According to WC, Pt (platinum) (Fm-3m, No. 225) has a volume of the conventional unit cell (4 atoms) of 60.74 Å³. At the r2SCAN meta-GGA level, LaIrSi3 (I4mm) shows a unit-cell volume (10 atoms) of 181.4 Å³. According to r2SCAN meta-GGA, RbLiBr2 (Immm, No. 71) has a volume of the conventional unit cell of 504.6 Å³, a number of formula units Z of 4 and a volume per atom of 31.54 Å³. At the r²SCAN+U+rVV10 level, CuGa3O5 (P-6m2, No. 187) shows a unit-cell volume (9 atoms) of 95.58 Å³ and a volume per atom of 10.62 Å³. At the r2SCAN meta-GGA level, KNa2Sc2TiSe6 (C2/m) shows a volume of the conventional unit cell of 1695 Å³ and a number of formula units Z of 6. At the DFT (PBEsol) level, Nb3N5 (Cmcm) shows a unit cell volume of 404.5 Å³, a number of formula units Z of 4 and a volume per atom of 12.64 Å³. According to r2SCAN meta-GGA, ZnAl2Si2 (P-3m1, No. 164) has a cell volume V (Z = 1) of 89.40 Å³. According to DFT-LDA, Ag2Bi2Se3S (Imm2) has a unit cell volume (16 atoms) of 363.5 Å³ and a volume per atom of 22.72 Å³. According to r2SCAN meta-GGA, BaCaCoN2 (C2/m) has a unit-cell volume of 381.6 Å³ and a number of formula units Z of 4. According to HSE06 hybrid DFT, LiNbO3-type ZnSnO3 (R3c) has a cell volume V (hexagonal axes, 30 atoms) of 338.3 Å³. At the DFT (PBE) level, TaNbTe8 (P422) shows a volume of the unit cell of 311.4 Å³, a number of formula units Z of 1 and a volume per atom of 31.14 Å³. According to PET-OMat-S+D3(BJ) (machine-learned potential), MgZnBi4O12 (Pm, No. 6) has a volume of the conventional unit cell (18 atoms) of 245.6 Å³.